DFT results

With r²SCAN+rVV10, we obtain for K3ThCl7 (space group Cm) an energy above hull of 32 meV/atom, a cohesive energy of 4.10 eV/atom, a density of 2.81 g/cm³ and a formation energy with spin-orbit coupling of -2.439 eV/atom. Calculations on CsK2TiBr6 (space group P1) with r²SCAN+U+rVV10 yield an energy above hull of 77 meV/atom and a density of 3.25 g/cm³. With r²SCAN+rVV10, we obtain for HgSH (space group P2₁/c) an energy above hull of 40 meV/atom, a cohesive energy of 2.18 eV/atom, a density of 6.57 g/cm³ and a formation energy with spin-orbit coupling of -0.132 eV/atom. Calculations on C₁₆H₁₆N₄ (space group P1̄) with r²SCAN+rVV10 yield an energy above hull of 236 meV/atom, a cohesive energy of 4.96 eV/atom and a density of 1.35 g/cm³. Experimentally, TlHoSe2 (monoclinic) has a density of 7.4 g/cm³ (X-ray). With r²SCAN+rVV10, we obtain for TlHoSe₂ (space group R3̄m) (remark: 4f levels left out) an energy above hull of 0.0 meV/atom, a density of 7.78 g/cm³ and a formation energy with spin-orbit coupling of -1.571 eV/atom. Calculations on double perovskite Cs₂NaTbCl₆ with r²SCAN+rVV10 (remark: 4f levels left out) yield an energy above hull of 0.0 meV/atom and a density of 3.62 g/cm³. With r2SCAN, we obtain for Ba₂ThPoO₆ (space group R3̄) an energy above hull of 14 meV/atom, a cohesive energy of 5.71 eV/atom, a density of 7.63 g/cm³ and a formation energy with spin-orbit coupling of -2.717 eV/atom. With r2SCAN, we obtain for strontium gallate (SrGa₂O₄) (space group P2₁/c) an energy above hull of 0.0 meV/atom, a cohesive energy of 5.15 eV/atom and a density of 4.89 g/cm³. As measured, Nb2O5 (phase not stated) has a cohesive energy of 6.79 eV per atom and a density of 4.55 g/cm³. Calculations on Nb2O5 (space group P1) with r2SCAN yield an energy above hull of 0.0 meV/atom, a cohesive energy of 6.75 eV/atom and a density of 4.46 g/cm³. Calculations on Ca₂CoTe₄O₁₀Cl₂ (space group P1̄) with r²SCAN+U yield an energy above hull of 0.0 meV/atom, a density of 4.60 g/cm³ and a formation energy with spin-orbit coupling of -1.752 eV/atom. Calculations on Tl₃NpPu₂Te₆ (space group C2/m) with r²SCAN+rVV10 yield an energy above hull of 0.0 meV/atom, a cohesive energy of 3.91 eV/atom, a density of 8.17 g/cm³ and a formation energy with spin-orbit coupling of -0.970 eV/atom. Calculations on C10H13NO5 (space group P-1) with r²SCAN+rVV10 yield an energy above hull of 135 meV/atom, a cohesive energy of 4.83 eV/atom and a density of 1.51 g/cm³. Calculations on rutile-like cobalt(II) dicyanamide with r2SCAN yield an energy above hull of 333 meV/atom, a cohesive energy of 5.49 eV/atom and a density of 2.02 g/cm³. Calculations on Cs₂Ba₂PuO₆ (space group C2/m) with r2SCAN yield an energy above hull of 41 meV/atom, a cohesive energy of 4.90 eV/atom, a density of 5.69 g/cm³ and a formation energy with spin-orbit coupling of -2.608 eV/atom. With r2SCAN, we obtain for K2AgPbF8 (space group P-1) an energy above hull of 49 meV/atom, a cohesive energy of 3.45 eV/atom, a density of 4.27 g/cm³ and a formation energy with spin-orbit coupling of -2.225 eV/atom. Calculations on cubic strontium magnesium molybdate with r2SCAN yield an energy above hull of 5 meV/atom, a cohesive energy of 5.69 eV/atom and a density of 5.28 g/cm³.